Simulation summary

[rev-vdW-DF2] KAgS (space group P4/nmm): volume of the conventional unit cell = 139.4 Å³, number of formula units Z = 2, volume per atom = 23.23 Å³
[DFT (PBEsol)] In3Sb2 (space group P-3m1): volume of the conventional unit cell = 147.9 Å³, number of formula units Z = 1
[MACE-MPA-0 (machine-learned potential)] Pb2Mn2S3Te (space group Pm) (remark: not the ground state): volume of the conventional unit cell = 231.8 Å³, number of formula units Z = 1
[HSE06 hybrid DFT] Ge4SnSSe4 (space group R3m): volume of the conventional unit cell (hexagonal axes) = 715.2 Å³, number of formula units Z = 3
[r2SCAN meta-GGA] Ni11CuB12 (space group Cm): volume of the conventional unit cell = 383.0 Å³, number of formula units Z = 2
[HSE06 hybrid DFT] scheelite-type strontium molybdate: volume of the conventional unit cell = 355.2 Å³, number of formula units Z = 4
[MS1] Ge3Si3N8 (space group Cc): volume of the conventional unit cell = 639.1 Å³, number of atoms in the cell = 56, volume per atom = 11.41 Å³
[r²SCANh] Li2FeO3 (space group C2/m): volume of the conventional unit cell = 203.0 Å³, number of formula units Z = 4, volume per atom = 8.460 Å³
[optB86b-vdW] Bi4S3Te3 (space group R3m): volume of the conventional unit cell (hexagonal axes) = 898.9 Å³, number of formula units Z = 3
[r²SCAN+U] LuMnF5 (space group C2/c): volume of the conventional unit cell (Z = 4) = 436.0 Å³, volume per atom = 15.57 Å³
[GFN1-xTB (tight binding)] TiMo3S2Se6 (space group P3m1) (remark: doubtful: it relaxed to a cell whose proportions differ from the given one's by over 8%): volume of the conventional unit cell = 233.1 Å³, number of formula units Z = 1
[r²SCAN+U+rVV10] V2Br5Cl (space group Cm): volume of the conventional unit cell (16 atoms) = 433.1 Å³
[r2SCAN meta-GGA] Ba4Zn3F14 (space group P-62m): volume of the conventional unit cell (Z = 1) = 322.6 Å³
[PET-MAD-S 1.6 (machine-learned potential)] Ta2Nb5VN8 (space group P3m1): volume of the conventional unit cell (Z = 1) = 203.5 Å³
[DFT (PBEsol)] La3Sb2Te (space group Immm): volume of the conventional unit cell = 399.4 Å³, number of atoms in the cell = 12
[r2SCAN meta-GGA] SrSnN2 (space group R-3m): volume of the conventional unit cell (hexagonal axes) = 173.3 Å³, number of atoms in the cell = 12, volume per atom = 14.44 Å³
[r2SCAN meta-GGA] MoGeSi (space group I4mm): volume of the conventional unit cell = 85.14 Å³, number of formula units Z = 2
[DFT-LDA] Zn3SeTe2 (space group Cc): volume of the conventional unit cell = 609.3 Å³, number of formula units Z = 4
[r²SCAN+rVV10] AgS2 (space group P21/c): volume of the conventional unit cell = 530.6 Å³, number of atoms in the cell = 24
[MACE-MPA-0 (machine-learned potential)] MnCuPt8 (space group P4/m) (remark: not the ground state): volume of the conventional unit cell = 151.5 Å³, number of atoms in the cell = 10
[r2SCAN meta-GGA] PbB6 (lead hexaboride) (space group Pm-3m): volume of the conventional unit cell (7 atoms) = 74.69 Å³
[r²SCAN0] Ra2BeF6 (space group I4/mmm): volume of the conventional unit cell (Z = 2) = 264.6 Å³
[r2SCAN meta-GGA] Ta6RhPt (space group Pm-3): volume of the conventional unit cell = 136.6 Å³, number of formula units Z = 1, volume per atom = 17.08 Å³
[r2SCAN meta-GGA] Sr2RuCuO6 (space group R3) (remark: doubtful: the cell isn't fully relaxed): volume of the conventional unit cell (hexagonal axes, Z = 3) = 359.8 Å³
[DFT (PBEsol)] CaMgSi (calcium magnesium silicide) (space group P4/nmm): volume of the conventional unit cell (Z = 2) = 137.0 Å³
[HSE06 hybrid DFT] Na3AuO (space group Pm-3m): volume of the conventional unit cell (5 atoms) = 96.00 Å³
[WC] AlB2-type tungsten diboride: volume of the conventional unit cell (3 atoms) = 26.15 Å³
[r2SCAN meta-GGA] MgGa2SnN4 (space group I-42m): volume of the conventional unit cell (16 atoms) = 201.1 Å³
[MACE-MPA-0 (machine-learned potential)] BaIn2Ga2 (space group I4/mmm): volume of the conventional unit cell (10 atoms) = 266.7 Å³
[r²SCAN+rVV10] NbSeS (space group P-3m1): volume of the conventional unit cell = 125.9 Å³, number of atoms in the cell = 6
[MS-PBEl] Ta4GeSi7 (space group P4mm): volume of the conventional unit cell = 176.2 Å³, number of formula units Z = 1, volume per atom = 14.69 Å³
[r²SCAN+SOC] W2B (ditungsten boride) (space group I4/mcm): volume of the conventional unit cell = 147.1 Å³, number of atoms in the cell = 12